{"formula": "LiSrB3S6", "sg": "Cc", "xc": "r2SCAN", "remark": "signs depend on the cell's orientation", "piezoelectric strain coefficient (d11) [pC/N]": 3.5, "piezoelectric strain coefficient (d12) [pC/N]": -5.5, "piezoelectric strain coefficient (d13) [pC/N]": 0.9, "piezoelectric strain coefficient (d15) [pC/N]": -2.9, "piezoelectric strain coefficient (d24) [pC/N]": 5.7, "piezoelectric strain coefficient (d26) [pC/N]": -8.6}
{"formula": "monoclinic SrCuIrO6", "sg": "C2", "xc": "r2SCAN and HSE06", "remark": "signs depend on the cell's orientation", "piezoelectric strain coefficient (d34) [pC/N]": -10.4, "piezoelectric strain coefficient (d36) [pC/N]": 0.8}
{"formula": "tetragonal CuAl2AsSe2", "sg": "I-4m2", "xc": "r2SCAN", "remark": "signs depend on the cell's orientation", "piezoelectric strain coefficient (d15) [pC/N]": 0.2, "piezoelectric strain coefficient (d31) [pC/N]": 0.2}
{"formula": "monoclinic ordered Sr0.5Ca1.5CuO3", "sg": "Cm", "xc": "r2SCAN and HSE06", "remark": "signs depend on the cell's orientation", "piezoelectric strain coefficient (d11) [pC/N]": -0.7, "piezoelectric strain coefficient (d12) [pC/N]": -0.2, "piezoelectric strain coefficient (d13) [pC/N]": 0.8, "piezoelectric strain coefficient (d15) [pC/N]": -0.1, "piezoelectric strain coefficient (d24) [pC/N]": 0.3, "piezoelectric strain coefficient (d26) [pC/N]": 1.9}
{"formula": "orthorhombic Na5MnO4", "sg": "Pmn21", "xc": "r2SCAN+U and HSE06", "remark": "signs depend on the cell's orientation", "piezoelectric strain coefficient (d15) [pC/N]": 7.5, "piezoelectric strain coefficient (d24) [pC/N]": 14.4, "piezoelectric strain coefficient (d31) [pC/N]": 2.9, "piezoelectric strain coefficient (d32) [pC/N]": 1.1, "piezoelectric strain coefficient (d33) [pC/N]": -0.9}
{"formula": "rhombohedral Bi2NiGaO6", "sg": "R3", "xc": "r2SCAN+U and HSE06", "remark": "signs depend on the cell's orientation", "piezoelectric strain coefficient (d11) [pC/N]": 0.4, "piezoelectric strain coefficient (d14) [pC/N]": -2.6, "piezoelectric strain coefficient (d15) [pC/N]": 21.1, "piezoelectric strain coefficient (d22) [pC/N]": 6.0, "piezoelectric strain coefficient (d31) [pC/N]": 2.5, "piezoelectric strain coefficient (d33) [pC/N]": 10.1}
{"formula": "3R-WS2", "sg": "R3m", "xc": "r2SCAN+rVV10 and r2SCAN", "remark": "signs depend on the cell's orientation", "piezoelectric strain coefficient (d15) [pC/N]": 0.7, "piezoelectric strain coefficient (d22) [pC/N]": -1.8, "piezoelectric strain coefficient (d31) [pC/N]": -0.1, "piezoelectric strain coefficient (d33) [pC/N]": 1.8}
{"formula": "Li2TeO4", "sg": "P4122", "xc": "r2SCAN", "remark": "signs depend on the cell's orientation", "piezoelectric strain coefficient (d14) [pC/N]": 1.5}